r²SCAN predicts that W3Ge in Pm-3n has a computed fundamental gap including spin–orbit effects of 0.00 eV.